Computed values

Mo3TeS8 in R-3m
functional: HSE06
remark: another spin order may be lower
total magnetic moment: 4.00 μB per formula unit

Gd3TlB4 in P-6m2
functional: r²SCAN
total magnetic moment: 22.73 μB per formula unit

CrTh2N3 in Immm
functional: r²SCAN
total magnetic moment: 0.00 μB per formula unit

Mn2Se3 in R-3
functional: PBEsol
total magnetic moment: 0.00 μB per formula unit

Sr3LaScN4 in C2/c
functional: r²SCAN
total magnetic moment: 0.00 μB per formula unit

Ag24InSn7 in Imm2
functional: r²SCAN
total magnetic moment: 0.00 μB per formula unit

Y2Co2In3 in C2/m
functional: r²SCAN
total magnetic moment: 0.00 μB per formula unit

Hf3O2Se2S2 in P-3m1
functional: r2SCAN+rVV10
total magnetic moment: 0.00 μB per formula unit

Zn2InSbO6 in R3
functional: HSE06
total magnetic moment: 0.00 μB per formula unit

Mn2Co5SiB2 in P4/mbm
functional: r²SCAN
total magnetic moment: 9.66 μB per formula unit

NaMn2SbTe in P3m1
functional: r2SCAN+rVV10
total magnetic moment: 0.00 μB per formula unit

MgGe30TcTe32 in Cm
functional: r2SCAN+rVV10
total magnetic moment: 0.00 μB per formula unit